Formula; Symmetry; Functional; Result
WMo10; C2/m; PET-OMat-S (machine-learned potential); "unit cell volume 348.1 Å³; number of atoms in the cell 22"
KInS2; C2/c; vdW-DF2; "volume of the conventional unit cell 1933 Å³; number of formula units Z 16; volume per atom 30.21 Å³"
Hf2TiN2; P2/m; PET-MAD-S 1.6 (machine-learned potential); "volume of the conventional unit cell 130.2 Å³; number of formula units Z 2; volume per atom 13.02 Å³"
MgPd2Pt4; C2/m; DFT (r2SCAN); "cell volume V 212.8 Å³; number of atoms in the cell 14; volume per atom 15.20 Å³"
NaGaGeSe4; I-4; r2SCAN+rVV10; unit cell volume (Z = 2) 371.0 Å³
ordered NiGe0.5Si0.5; Pmm2; PET-OMat-S (machine-learned potential); "unit cell volume (4 atoms) 49.64 Å³; volume per atom 12.41 Å³"
CsIr2B2; I4/mmm; r2SCAN+rVV10; "cell volume 181.6 Å³; number of atoms in the cell 10"
WZrS2Te2; P-6m2; PBE+D3(BJ); "volume of the conventional unit cell 135.9 Å³; number of atoms in the cell 6; volume per atom 22.66 Å³"
Ti2ReB3; Pnma; DFT (r2SCAN); "cell volume (24 atoms) 241.2 Å³; volume per atom 10.05 Å³"
BaTeO2(SO4); P21; DFT (r2SCAN); unit cell volume (Z = 2) 317.5 Å³
CuGe2P3; Cc; HSE06+D3; volume of the conventional unit cell (24 atoms) 444.0 Å³
CaAuInGa; C2/m; hybrid DFT (HSE06); "cell volume 349.1 Å³; number of atoms in the cell 16; volume per atom 21.82 Å³"
Nb4ZnB; P4/mcc; DFT (r2SCAN); "volume of the conventional unit cell 183.1 Å³; number of atoms in the cell 12"
KSrHgAs; F-43m; r2SCAN+D3(BJ); cell volume (16 atoms) 461.9 Å³
Hf9Si8N16; P-62m; DFT (r2SCAN); "conventional cell volume (33 atoms) 412.5 Å³; volume per atom 12.50 Å³"
In3Al2Ga2P2As5; Cm; N12; "volume of the unit cell (28 atoms) 667.5 Å³; volume per atom 23.84 Å³"
Y2Zr2N3; R-3m; DFT (PBEsol); "unit cell volume (hexagonal axes, 21 atoms) 313.7 Å³; volume per atom 14.94 Å³"
MgZnGe2O6; Cm; rigid-ion Morse (force field); "unit cell volume 217.1 Å³; number of formula units Z 2"
Y2Si3As4O3; P-421m; DFT (PBE); "unit-cell volume 484.2 Å³; number of atoms in the cell 24"
rock-salt cesium hydride; -; DFT (r2SCAN); "volume of the unit cell 259.2 Å³; number of atoms in the cell 8"
VRh8Ga2; C2/m; DFT (r2SCAN); "conventional cell volume (Z = 2) 301.4 Å³; volume per atom 13.70 Å³"
Nb4W5; P-3m1; r2SCAN+SOC; "unit cell volume 150.5 Å³; number of formula units Z 1"
Nb6MoPd; I4/mmm; DFT (PBEsol); "unit-cell volume 269.5 Å³; number of atoms in the cell 16; volume per atom 16.84 Å³"
NbB2 (niobium diboride); P63/mmc; DFT (r2SCAN); "conventional cell volume 118.5 Å³; number of atoms in the cell 12"